DFT results

PET-MAD-S 1.6 (machine-learned potential) predicts that ordered Cu3In0.5Ga0.5 in #187 has a bulk modulus of 118 GPa. r²SCAN predicts that LiHf2Al3 in #166 has a bulk modulus of 108 GPa.